Zn4O3S (R3m) | r²SCAN | enthalpy of formation: -1.4 eV atom⁻¹
hexagonal Pr2Cu2GeSn (No. 187) | GGA-PBEsol | enthalpy of formation: -0.5 eV atom⁻¹
monoclinic Cs12Ag5Bi6CuBr36 (No. 12) | HSE06 | enthalpy of formation: -1.2 eV atom⁻¹
tetragonal Cu3Ag (No. 139) | r2SCAN+rVV10 | enthalpy of formation: 0.1 eV atom⁻¹
monoclinic K4HgMo3O12 (No. 15) | r²SCAN | enthalpy of formation: -2.1 eV atom⁻¹
TiSTe (R-3m) | r2SCAN+rVV10 (remark: doubtful: it includes the strain energy of another functional's geometry) | enthalpy of formation: -1.2 eV atom⁻¹
monoclinic KNaFe2I8 (No. 12) | r2SCAN+U+rVV10 | enthalpy of formation: -0.7 eV atom⁻¹
cubic Au3TaSe4 (No. 215) | PET-OMat-S (machine-learned potential) | enthalpy of formation: -0.3 eV atom⁻¹
orthorhombic ZrPd6Al5 (No. 65) | r²SCAN | enthalpy of formation: -0.8 eV atom⁻¹
monoclinic La3Ga4Sn2 (No. 12) | WC (remark: doubtful: it includes the strain energy of another functional's geometry) | enthalpy of formation: -0.7 eV atom⁻¹
HgZn2O3 (Fdd2) | r²SCAN | enthalpy of formation: -1.1 eV atom⁻¹
rhombohedral MgCN2 (No. 166) | r2SCAN+rVV10 | enthalpy of formation: -0.8 eV atom⁻¹; vs expt.: formation enthalpy = -61 kcal/mol, or -0.661 eV/atom (298 K)
trigonal CsAsTeO6 (No. 149) | HSE06 | enthalpy of formation: -1.3 eV atom⁻¹
orthorhombic PbSO4 (No. 62) | r2SCAN+rVV10 | enthalpy of formation: -1.6 eV atom⁻¹; vs expt.: formation enthalpy = -219.5 kcal/mol (single crystal, 298 K)
orthorhombic YTi3Bi4 (No. 69) | r²SCAN | enthalpy of formation: -0.5 eV atom⁻¹
tetragonal Ta2Ni9Ga (No. 123) | r²SCAN | enthalpy of formation: -0.3 eV atom⁻¹
MoSe0.5S1.5 (No. 194), disordered solid solution | r2SCAN+rVV10 | enthalpy of formation: -0.9 eV atom⁻¹
hexagonal NaGeSb (No. 186) | LDA | enthalpy of formation: -0.2 eV atom⁻¹
tetragonal MgSc2Ru (No. 123) | HSE06 | enthalpy of formation: -0.5 eV atom⁻¹
cubic MgCr2Se4 (No. 227) | r²SCAN | enthalpy of formation: -1.0 eV atom⁻¹
monoclinic MgPbZn2Se2S2 (No. 8) | GGA-PBEsol | enthalpy of formation: -0.7 eV atom⁻¹
FrAuI3 (I4/mmm) | r2SCAN+rVV10 | enthalpy of formation: -0.8 eV atom⁻¹
triclinic C14H11N2NdO11 (No. 2) | r2SCAN+rVV10 | enthalpy of formation: -0.8 eV atom⁻¹
tetragonal KMgSb (No. 129) | AM05 | enthalpy of formation: -0.6 eV atom⁻¹